First-principles data

Compound	Space group	Method	Largest electrons' part of the Pockels coefficient [pm/V]
AgCa2SbS4	Fmm2	r2SCAN	1.47